Computed values

Task: estimate the PBE result for NbSiC2 (P63mc).
Answer: unit cell volume (Z = 2) 99.30 Å³

Q: What does PBEsol give for GeSi2C2Sn (Imm2)?
A: The volume of the unit cell (12 atoms) is 177.3 Å³.

Task: estimate the r2SCAN result for AlTa3Zr2 (R-3c, no. 167).
Answer: unit-cell volume (hexagonal axes, 36 atoms) 707.4 Å³ and volume per atom 19.65 Å³

Task: estimate the r2SCAN result for Ca2OSe (Pnma, no. 62).
Answer: cell volume V 319.2 Å³, number of atoms in the cell 16 and volume per atom 19.95 Å³

Task: estimate the r2SCAN result for Pd9V2Mg (P4/mmm, no. 123).
Answer: unit cell volume 176.9 Å³, number of atoms in the cell 12 and volume per atom 14.74 Å³

Task: estimate the r2SCAN result for Ag2GeS3 (Cmc21, no. 36).
Answer: cell volume (Z = 4) 535.3 Å³

Task: estimate the r2SCAN result for double perovskite bismuth iron chromium oxide.
Answer: volume of the unit cell (hexagonal axes, 30 atoms) 366.0 Å³ and volume per atom 12.20 Å³

Task: estimate the r2SCAN result for Cs4TeSeO8 (Cmmm, no. 65).
Answer: unit cell volume (28 atoms) 498.0 Å³

Q: What does PBEsol give for rock-salt cadmium oxide?
A: The unit-cell volume is 102.9 Å³ and the number of formula units Z is 4.

Task: estimate the MACE-MPA-0 (machine-learned potential) result for PbMo3Nb3Ge (R3, no. 146).
Answer: cell volume (hexagonal axes, 24 atoms) 414.5 Å³

Task: estimate the r2SCAN+U result for calcite-type iron borate.
Answer: conventional cell volume (hexagonal axes) 270.3 Å³ and number of formula units Z 6

Q: What does r2SCAN give for K4Rb8AsP3 (Imm2, no. 44)?
A: The cell volume is 1247 Å³ and the number of atoms in the cell is 32.

Task: estimate the rigid-ion Morse (force field) result for zirconium titanate (I41/amd, no. 141).
Answer: cell volume V (24 atoms) 296.5 Å³ and volume per atom 12.36 Å³

Q: What does r2SCAN give for Ge2PbC2 (C2/m, no. 12)?
A: The conventional cell volume (20 atoms) is 318.4 Å³.

Task: estimate the PBEsol result for Ni4CoAl5 (P4/mmm).
Answer: unit cell volume 116.4 Å³ and number of atoms in the cell 10

Q: What does PBE give for SnTl3F5 (I4cm, no. 108)?
A: The unit cell volume (36 atoms) is 865.8 Å³.